DFT results

With LDA, we obtain for Au a volume of the unit cell of 66.60 Å³ and a number of atoms in the cell of 4.
With r2SCAN+rVV10, we obtain for Ti$_2$VAu (space group #131) a volume of the unit cell (8 atoms) of 125.8 Å³.
Calculations on α-LiIO$_3$ with PET-OMat-S (machine-learned potential) yield a volume of the unit cell (10 atoms) of 138.7 Å³.
With rev-vdW-DF2, we obtain for Bi$_4$PoTe$_4$Se (space group #10) a volume of the unit cell (Z = 1) of 342.2 Å³.
With MACE-MPA-0 (machine-learned potential), we obtain for Gd$_2$Co$_5$IrPt$_4$ (space group #71) a volume of the unit cell of 392.1 Å³ and a number of formula units Z of 2.
With r2SCAN+U, we obtain for Fe$_2$Pt$_2$O$_7$ (space group #2) a volume of the unit cell of 238.9 Å³ and a number of formula units Z of 2.
Calculations on SrPd2GaAl (space group I-4m2) with r2SCAN yield a volume of the unit cell (10 atoms) of 201.9 Å³ and a volume per atom of 20.19 Å³.
Calculations on ZnCoO$_2$ (space group #26) with r2SCAN+U yield a volume of the unit cell (8 atoms) of 95.20 Å³.
Calculations on BaInS2Cl (space group C2221, #20) with r2SCAN+rVV10 yield a volume of the unit cell of 594.0 Å³ and a number of formula units Z of 4.
With PET-OMAD-S+D3(BJ) (machine-learned potential), we obtain for Ge3Si3N8 (space group P-6) a volume of the unit cell of 157.2 Å³ and a number of formula units Z of 1.
With PBEsol, we obtain for HfTi$_2$SbN$_2$ (space group #194) a volume of the unit cell (Z = 2) of 158.5 Å³ and a volume per atom of 13.21 Å³.
Calculations on ullmannite (NiSbS) with LDA yield a volume of the unit cell of 195.3 Å³, a number of atoms in the cell of 12 and a volume per atom of 16.27 Å³.
With r2SCAN, we obtain for VWSi2 (space group Ibam) a volume of the unit cell (32 atoms) of 431.4 Å³.
With r2SCAN+U, we obtain for Ce$_2$Ti$_3$O$_9$ (space group #123) a volume of the unit cell of 175.4 Å³, a number of atoms in the cell of 14 and a volume per atom of 12.53 Å³.
With MACE-MPA-0+D3(BJ) (machine-learned potential), we obtain for TlCu$_7$O$_4$ (space group #10) a volume of the unit cell of 169.3 Å³ and a number of atoms in the cell of 12.
With r2SCAN+D4, we obtain for Bi2Sb2Br3Cl (space group Pm) a volume of the unit cell of 543.2 Å³ and a number of formula units Z of 2.
With SevenNet-l3i5 (machine-learned potential), we obtain for HInO$_2$ (space group #31) a volume of the unit cell of 83.27 Å³ and a number of atoms in the cell of 8.
With r2SCAN+U+rVV10, we obtain for KCo$_2$SbCl$_8$ (space group #148) a volume of the unit cell (hexagonal axes) of 935.6 Å³ and a number of formula units Z of 3.
Calculations on HfZr$_2$Ti$_2$N$_5$ (space group #166) with PET-MAD-S 1.6 (machine-learned potential) yield a volume of the unit cell (hexagonal axes) of 330.8 Å³ and a number of atoms in the cell of 30.
Calculations on Sr$_2$TiZrO$_6$ (space group #123) with PBEsol yield a volume of the unit cell of 130.0 Å³ and a number of atoms in the cell of 10.
With r2SCAN+D3(BJ)-ATM, we obtain for RbMg$_4$SbBi$_2$ (space group #123) a volume of the unit cell (8 atoms) of 251.4 Å³.
Calculations on ZrAuLi$_2$ (space group #25) with WC yield a volume of the unit cell of 72.09 Å³ and a number of atoms in the cell of 4.
Calculations on CaDyV$_2$O$_6$ (space group #1) with r2SCAN+U yield a volume of the unit cell (Z = 2) of 219.6 Å³.
Calculations on CdZn$_4$Te$_5$ (space group #82) with HSE06 yield a volume of the unit cell of 603.5 Å³ and a number of atoms in the cell of 20.
Calculations on Pb$_2$HgSeTe$_2$ (space group #1) with HSE06 yield a volume of the unit cell of 197.7 Å³, a number of formula units Z of 1 and a volume per atom of 32.96 Å³.
Calculations on Sb$_2$Se$_2$Te (space group #160) with PET-MAD-S 1.6+D3(BJ) (machine-learned potential) yield a volume of the unit cell (hexagonal axes, 15 atoms) of 433.4 Å³ and a volume per atom of 28.89 Å³.
Calculations on InAuPtSn (space group #156) with PBE yield a volume of the unit cell of 88.00 Å³ and a number of formula units Z of 1.
Calculations on Ba8AgBi8Cl39 (space group P2) with HSEsol yield a volume of the unit cell (56 atoms) of 1821 Å³.
Calculations on HfSnS$_4$ (space group #74) with r2SCAN yield a volume of the unit cell (Z = 4) of 563.1 Å³.
With LDA, we obtain for BaGa (space group #63) (remark: doubtful: it relaxed to a cell whose proportions differ from the given one's by over 8%) a volume of the unit cell (8 atoms) of 254.0 Å³.
With r2SCAN, we obtain for FeCoIr (space group #107) a volume of the unit cell (Z = 2) of 75.72 Å³.
Calculations on omega-Ta (space group P6/mmm) with r2SCAN yield a volume of the unit cell (3 atoms) of 55.48 Å³.